Computed values

Within HSE06 hybrid DFT, the barium strontium silver selenide Ba3SrAg4Se6 in Cm is found to have a shortest Sr nearest-neighbour distance of 3.104 angstrom and a longest Sr–X distance (X = first-shell neighbor) of 3.215 angstrom.